Task: estimate the PBEsol+DMFT result for orthorhombic MoNb2P4Ta (space group Pmm2).
Answer: coefficient of the T-linear term in the electronic heat capacity 7.368 mJ/(mol K²)

Task: estimate the r²SCAN+U result for monoclinic O12V5 (space group C2).
Answer: C_V at 50 K 56 J/(mol K), C_V at 100 K 134 J/(mol K), C_V at 200 K 243 J/(mol K), C_V at 298 K 304 J/(mol K), C_V at 600 K 381 J/(mol K) and C_V at 1000 K 406 J/(mol K)

Q: What does r2SCAN give for wurtz-stannite Cu2HgSe4Si?
A: The C_V at 50 K is 76.0 J/(mol K), the C_V at 100 K is 133.6 J/(mol K), the C_V at 200 K is 174.4 J/(mol K), the C_V at 298 K is 187.2 J/(mol K), the C_V at 600 K is 196.0 J/(mol K) and the C_V at 1000 K is 198.4 J/(mol K).

Q: What does r²SCAN, harmonic, at constant volume give for rhombohedral C5MoTi4 (space group R-3m) (element: Mo)?
A: The molar heat capacity at constant volume at 298 K (harmonic, r²SCAN) is 174 J/(mol K).

Task: estimate the PET-OMAD-S (machine-learned potential) result for hexagonal Al2P2Sr (space group P63/mmc).
Answer: lowest q = 0 optical phonon frequency ν_opt (minus sign if imaginary) 56.20 1/cm, coefficient of linear expansion at room temperature averaged over the three principal axes 8.842 ppm/°C, linear thermal expansion coefficient perpendicular to the c axis at room temperature 7.798 ppm/°C, linear thermal expansion coefficient parallel to the c axis at room temperature 10.93 ppm/°C, heat-capacity-weighted average of the mode Grüneisen parameters at room temperature 1.043 and isobaric heat capacity at room temperature 111.70 J/(mol K)

Task: estimate the r2SCAN result for Ni6Ga2B (space group Fm-3m).
Answer: distance to the convex hull 21 meV per atom, crystal binding energy relative to isolated atoms 4.73 eV/atom, total DOS at the Fermi energy 0.53 per eV per atom, band-structure Sommerfeld coefficient γ_band 11.25 mJ/(mol K²) and ρ_calc 8.64 g/cc

Task: estimate the PBEsol+DMFT result for tetragonal Pd2PtTl (space group P4/mmm).
Answer: coefficient of the T-linear term in the electronic heat capacity 6.268 mJ/(mol K²)

Q: What does r²SCAN+rVV10 give for Cu(BF4)2 (space group C2/m)?
A: The phonon entropy at 50 K is 32 J/(mol K), the phonon entropy at 100 K is 82 J/(mol K), the phonon entropy at 200 K is 167 J/(mol K), the phonon entropy at 298 K is 235 J/(mol K), the phonon entropy at 600 K is 387 J/(mol K) and the phonon entropy at 1000 K is 516 J/(mol K).

Task: estimate the r2SCAN result for Sc2CoPt (space group Fm-3m).
Answer: distance to the convex hull 0.0 meV per atom, crystal binding energy relative to isolated atoms 5.47 eV/atom, total DOS at the Fermi energy 0.31 per eV per atom, band-structure Sommerfeld coefficient γ_band 2.92 mJ/(mol K²), ρ_calc 8.49 g/cc and ΔE_f with SOC -0.853 eV/atom

Task: estimate the r2SCAN result for orthorhombic Ag2O3Si (space group P212121).
Answer: C_V at 50 K 36.6 J/(mol K), C_V at 100 K 63.0 J/(mol K), C_V at 200 K 94.2 J/(mol K), C_V at 298 K 112.2 J/(mol K), C_V at 600 K 135.6 J/(mol K) and C_V at 1000 K 144.0 J/(mol K)
In experiments on Ag2O3Si (amorphous), the heat capacity is 30.36 cal/(mol K) (298 K).

Task: estimate the r2SCAN result for rhombohedral B6Rh12Sr (space group R-3m).
Answer: distance to the convex hull 15 meV per atom, crystal binding energy relative to isolated atoms 5.87 eV/atom, total DOS at the Fermi energy 0.77 per eV per atom, band-structure Sommerfeld coefficient γ_band 34.6 mJ/(mol K²) and ρ_calc 9.58 g/cc

Q: What does r2SCAN give for hexagonal PPaRu (space group P-6m2)?
A: The distance to the convex hull is 11 meV per atom, the crystal binding energy relative to isolated atoms is 6.44 eV/atom, the total DOS at the Fermi energy is 0.48 per eV per atom, the band-structure Sommerfeld coefficient γ_band is 3.39 mJ/(mol K²), the ρ_calc is 11.19 g/cc and the ΔE_f with SOC is -1.111 eV/atom.

Q: What does PBEsol+DMFT give for hexagonal AuGaNb (space group P-6m2)?
A: The coefficient of the T-linear term in the electronic heat capacity is 5.142 mJ/(mol K²).

Task: estimate the r2SCAN result for YHf2Ni9 (space group R-3m).
Answer: distance to the convex hull 40 meV per atom, crystal binding energy relative to isolated atoms 5.30 eV/atom, total DOS at the Fermi energy 0.77 per eV per atom, band-structure Sommerfeld coefficient γ_band 21.7 mJ/(mol K²), ρ_calc 10.19 g/cc and ΔE_f with SOC -0.412 eV/atom

Q: What does r2SCAN give for rhombohedral Al4Ge2NiY (space group R-3m)?
A: The C_V at 50 K is 32.8 J/(mol K), the C_V at 100 K is 96.8 J/(mol K), the C_V at 200 K is 160.0 J/(mol K), the C_V at 298 K is 180.0 J/(mol K), the C_V at 600 K is 194.4 J/(mol K) and the C_V at 1000 K is 197.6 J/(mol K).

Task: estimate the PBEsol result for cubic Ca4FH7 (space group P-43m).
Answer: coefficient of linear expansion at room temperature averaged over the three principal axes 13.51 ppm/°C, heat-capacity-weighted average of the mode Grüneisen parameters at room temperature 1.156, isobaric heat capacity at room temperature 168.7 J/(mol K), entropy (298.15 K) 159.6 J/(mol K) and birefringence (n_e − n_o) 0.000